First-principles data

According to r2SCAN+U, MgMnAsO6 (P-31c) has an energy above hull of 100 meV/atom, a states at Fermi level of 0.37 per eV per atom, an unenhanced Sommerfeld coefficient of 7.74 mJ/(mol K²) and a density of 4.66 g/cm³.
According to DFT-r2SCAN, Sc4TiAl (Cmmm, No. 65) has an energy above hull of 73 meV/atom, a cohesive energy of 4.19 eV/atom, a states at Fermi level of 0.96 per eV per atom, an unenhanced Sommerfeld coefficient of 13.62 mJ/(mol K²) and a density of 3.23 g/cm³.
According to DFT-r2SCAN, Zr2SnSiTe2 (P-4m2, No. 115) has an energy above hull of 55 meV/atom, a cohesive energy of 4.78 eV/atom, a states at Fermi level of 0.15 per eV per atom, an unenhanced Sommerfeld coefficient of 2.16 mJ/(mol K²), a density of 7.10 g/cm³ and a formation energy with spin-orbit coupling of -0.800 eV/atom.
According to DFT-r2SCAN, Sr2Cu4Zn3Ga (P-4m2, No. 115) has an energy above hull of 65 meV/atom, a cohesive energy of 2.81 eV/atom, a states at Fermi level of 0.43 per eV per atom, an unenhanced Sommerfeld coefficient of 10.2 mJ/(mol K²) and a density of 6.18 g/cm³.